compound & symmetry & system & theory & remark & result & observed \\
\hline
MnPdPtAl & F-43m & - & r2SCAN & - & convex hull distance ΔE$_{hull}$ 25 meV atom⁻¹; energy of cohesion 4.97 eV/atom; DOS at E$_F$ 0.34 per eV per atom; γ$_{band}$ 3.16 mJ/(mol K²); calculated density 10.9 g/cm³; spin-orbit-corrected formation energy per atom -0.808 eV/atom & - \\
SiBiP & Pc & - & r2SCAN+rVV10 & - & convex hull distance ΔE$_{hull}$ 38 meV atom⁻¹; energy of cohesion 3.71 eV/atom; DOS at E$_F$ 0.14 per eV per atom; γ$_{band}$ 0.96 mJ/(mol K²); calculated density 5.97 g/cm³; spin-orbit-corrected formation energy per atom -0.066 eV/atom & - \\
CoPtAgCu & Pmm2 & on the lattice of CoNiAgCu & PBEsol+DMFT & - & Sommerfeld parameter γ 56.84 mJ/(mol K²) & - \\
Cd$_2$MgSeTe$_2$ & #44 & - & r2SCAN & - & lowest ω$_{opt}$(Γ) (< 0 if imaginary) 35.45 cm^-1; average linear thermal expansion coefficient at 300 K 4.780 ×10⁻⁶ K⁻¹; Grüneisen parameter at 300 K 0.498; heat capacity at 300 K under constant pressure 144.06 J/(mol K); standard entropy at 298.15 K 257.82 J/(mol K) & - \\
Ge$_4$NiPd$_2$Pt & #6 & - & PBEsol+DMFT & - & Sommerfeld parameter γ 5.768 mJ/(mol K²) & - \\
In$_3$Rh$_2$ & #164 & - & PBEsol+DMFT & - & Sommerfeld parameter γ 8.255 mJ/(mol K²) & - \\
LaSi2 & C2/m & - & r2SCAN & - & convex hull distance ΔE$_{hull}$ 91 meV atom⁻¹; energy of cohesion 5.04 eV/atom; DOS at E$_F$ 0.23 per eV per atom; γ$_{band}$ 1.62 mJ/(mol K²); calculated density 4.78 g/cm³ & LaSi2 (ThSi2 type, I41/amd): Sommerfeld coefficient = 6 mJ/(mol K²) (polycrystal); LaSi2 (tetragonal, ThSi2 type, I41/amd): density = 5 g/cm³ \\
In$_{0.57}$Ge$_{0.22}$Sn$_{0.13}$Si$_{0.08}$O$_{1.72}$ glass & - & - & r2SCAN+rVV10 & a learned potential made the glass & phonon entropy at 300 K 2.44 k_B per atom; vibrational zero-point energy 69.9 meV atom⁻¹ & - \\
AgCuO$_4$P & #82 & - & r2SCAN & - & constant-volume heat capacity at 50 K 33.6 J/(mol K); constant-volume heat capacity at 100 K 65.1 J/(mol K); constant-volume heat capacity at 200 K 102.9 J/(mol K); constant-volume heat capacity at 298 K 125.3 J/(mol K); constant-volume heat capacity at 600 K 156.1 J/(mol K); constant-volume heat capacity at 1000 K 167.3 J/(mol K) & - \\
B$_2$CoFe & #26 & - & r2SCAN, harmonic, at constant volume & - & lattice specific heat at 298 K in the harmonic approximation (r2SCAN) 71.2 J/(mol K) & - \\
SbSc$_2$Te & #123 & - & r2SCAN & - & lowest ω$_{opt}$(Γ) (< 0 if imaginary) 61.69 cm^-1; average linear thermal expansion coefficient at 300 K 12.90 ×10⁻⁶ K⁻¹; CTE perpendicular to c at 300 K 13.21 ×10⁻⁶ K⁻¹; linear thermal expansion coefficient parallel to the c axis at 300 K 12.29 ×10⁻⁶ K⁻¹; Grüneisen parameter at 300 K 1.702; heat capacity at 300 K under constant pressure 98.88 J/(mol K) & - \\
MgNiCoO4 & Imma & - & r2SCAN+U & - & convex hull distance ΔE$_{hull}$ 28 meV atom⁻¹; DOS at E$_F$ 0.07 per eV per atom; γ$_{band}$ 1.19 mJ/(mol K²); calculated density 5.04 g/cm³ & - \\
Ge$_2$NbSi$_6$Ta$_2$W & #107 & - & PBEsol+DMFT & - & Sommerfeld parameter γ 7.28 mJ/(mol K²) & - \\
L12 Pd3Sn & Pm-3m & - & PBEsol+DMFT & - & Sommerfeld parameter γ 1.552 mJ/(mol K²) & - \\
LaSc2Cu6 & P6/mmm & - & r2SCAN & - & convex hull distance ΔE$_{hull}$ 90 meV atom⁻¹; energy of cohesion 4.07 eV/atom; DOS at E$_F$ 0.70 per eV per atom; γ$_{band}$ 14.94 mJ/(mol K²); calculated density 6.60 g/cm³ & - \\
Ag$_2$Au$_3$Ga & #15 & - & r2SCAN & - & convex hull distance ΔE$_{hull}$ 22 meV atom⁻¹; energy of cohesion 3.24 eV/atom; DOS at E$_F$ 0.28 per eV per atom; γ$_{band}$ 3.96 mJ/(mol K²); calculated density 13.98 g/cm³; spin-orbit-corrected formation energy per atom -0.105 eV/atom & - \\
InO$_4$V-III & - & - & PBEsol & - & average linear thermal expansion coefficient at 300 K 4.818 ×10⁻⁶ K⁻¹; Grüneisen parameter at 300 K 0.480; heat capacity at 300 K under constant pressure 111.36 J/(mol K); standard entropy at 298.15 K 117.96 J/(mol K) & - \\
Au$_2$Na$_3$Sn$_4$ & #12 & - & r2SCAN & - & convex hull distance ΔE$_{hull}$ 0.0 meV atom⁻¹; energy of cohesion 2.91 eV/atom; DOS at E$_F$ 0.20 per eV per atom; γ$_{band}$ 4.14 mJ/(mol K²); calculated density 6.94 g/cm³; spin-orbit-corrected formation energy per atom -0.340 eV/atom & - \\
Ag$_4$CaIn$_6$ & #121 & - & r2SCAN & - & convex hull distance ΔE$_{hull}$ 98 meV atom⁻¹; energy of cohesion 2.66 eV/atom; DOS at E$_F$ 0.35 per eV per atom; γ$_{band}$ 9.0 mJ/(mol K²); calculated density 7.26 g/cm³ & - \\
Au$_7$Ni & #139 & - & PBEsol+DMFT & - & Sommerfeld parameter γ 13.616 mJ/(mol K²) & - \\
Ti3Mn4Al & Im-3m & double counting: fixed, bands: r2scan, kelvin: 600 & r2SCAN+DMFT at 600 K with a fixed double counting & - & magnetic-ion character at the poorer band edge in DMFT, set to 0 if gapless or if a wide band determines the gap 0.00 %; electronic heat capacity coefficient by DMFT 50.4 mJ/(mol K²) & - \\
TiNb3S4Se4 & P3m1 & at 1.5 GPa & PBEsol+DMFT & - & Sommerfeld parameter γ 24.78 mJ/(mol K²) & - \\
ThCu2As2 & Pnma & - & r2SCAN, harmonic & - & entropy of lattice vibrations at 298 K at the r2SCAN level 186.5 J/(mol K); max. phonon frequency at q = 0 (r2SCAN, without NAC) 243 cm^-1; largest imaginary phonon frequency (r2SCAN, given as negative, 0 if none) 0 cm^-1; r2SCAN wavenumber of the lowest Γ-point optical phonon (negative when imaginary) 30 cm^-1; first moment of the normalized r2SCAN phonon density of states 144 cm^-1; zero-point energy E$_{ZP}$ from r2SCAN phonons 26.8 meV atom⁻¹ & - \\
β-AsLiSe$_2$ & - & - & r2SCAN & - & vibrational entropy at 50 K 21.2 J/(mol K); vibrational entropy at 100 K 56.8 J/(mol K); vibrational entropy at 200 K 112.0 J/(mol K); vibrational entropy at 298 K 148.8 J/(mol K); vibrational entropy at 600 K 216.4 J/(mol K); vibrational entropy at 1000 K 266.8 J/(mol K) & - \\